In1 O3 Rb3 (C2/m) | r2SCAN | O 2p PDOS per atom integrated over occupied states: 5.2 | band center ε_2p − E_VBM of occupied O states: -0.76 eV
Ag3 Na2 Zn1 (R-3m) | r2SCAN | Ag 4d PDOS per atom integrated over occupied states: 9.9 | occupied Ag 4d band center relative to the Fermi level: -4.89 eV | Zn 3d PDOS per atom integrated over occupied states: 10 | occupied Zn 3d band center relative to the Fermi level: -7.51 eV
La2Pt3InGa4 (P-4m2) | r2SCAN | La 5d PDOS per atom integrated over occupied states: 2.0 | occupied La 5d band center relative to the Fermi level: -2.50 eV | La 4f PDOS per atom integrated over occupied states: 0.2 | occupied La 4f band center relative to the Fermi level: -1.84 eV | Pt 5d PDOS per atom integrated over occupied states: 8.9 | occupied Pt 5d band center relative to the Fermi level: -3.43 eV
Ba4 O1 P1 Sb1 (I4mm) | r2SCAN+rVV10 | Ba 5p PDOS per atom integrated over occupied states: 5.9 | band center ε_5p − E_VBM of occupied Ba states: -13.24 eV | Sb 5s PDOS per atom integrated over occupied states: 1.8 | band center ε_5s − E_VBM of occupied Sb states: -7.75 eV | Sb 5p PDOS per atom integrated over occupied states: 4.9 | band center ε_5p − E_VBM of occupied Sb states: -0.93 eV
Al2O3 (alumina) (C2/c) | r2SCAN | Al 3p PDOS per atom integrated over occupied states: 0.7 | band center ε_3p − E_VBM of occupied Al states: -4.48 eV | O 2p PDOS per atom integrated over occupied states: 5.2 | band center ε_2p − E_VBM of occupied O states: -3.37 eV
Ag3 Ir1 Y4 (P4/mmm) | r2SCAN | Y 4d PDOS per atom integrated over occupied states: 2.1 | occupied Y 4d band center relative to the Fermi level: -2.15 eV | Ir 5d PDOS per atom integrated over occupied states: 8.1 | occupied Ir 5d band center relative to the Fermi level: -2.49 eV | Ag 4d PDOS per atom integrated over occupied states: 9.7 | occupied Ag 4d band center relative to the Fermi level: -5.28 eV
Ac2 O7 Pb2 (Fd-3m) | r2SCAN | Ac 5f PDOS per atom integrated over occupied states: 0.4 | band center ε_5f − E_VBM of occupied Ac states: -1.69 eV | O 2p PDOS per atom integrated over occupied states: 4.8 | band center ε_2p − E_VBM of occupied O states: -1.64 eV
As3 Bi1 Y4 (P6_3/mmc) | r2SCAN+rVV10 | Y 4d PDOS per atom integrated over occupied states: 1.9 | Bi 6s PDOS per atom integrated over occupied states: 1.6 | occupied Bi 6s band center relative to the Fermi level: -10.46 eV | Bi 6p PDOS per atom integrated over occupied states: 3.8 | occupied Bi 6p band center relative to the Fermi level: -1.91 eV | As 4s PDOS per atom integrated over occupied states: 1.5